1. silicon monoselenide (P-1, triclinic): rVV10 volume of the conventional unit cell (4 atoms) 105.5 Å³
2. VRe2B4 (Immm): PBE cell volume V (14 atoms) 128.5 Å³
3. InAl3P4 (P3m1): r2SCAN+rVV10 volume of the conventional unit cell 172.6 Å³, number of atoms in the cell 8
4. Ba2SrSnSe3S (Pm): PBEsol unit-cell volume 247.0 Å³, number of atoms in the cell 8, volume per atom 30.87 Å³
5. MnTa2F12 (R-3, rhombohedral): optB86b-vdW cell volume (hexagonal axes, Z = 3) 640.4 Å³, volume per atom 14.23 Å³
6. KVTe3 (C2221): HSE06 cell volume 632.1 Å³, number of atoms in the cell 20, volume per atom 31.60 Å³
7. Cr2Ga (I4/mmm): r2SCAN cell volume (Z = 2) 73.22 Å³
8. TiSiC2 (P63mc, hexagonal): MACE-MPA-0 (machine-learned potential) cell volume V 92.53 Å³, number of atoms in the cell 8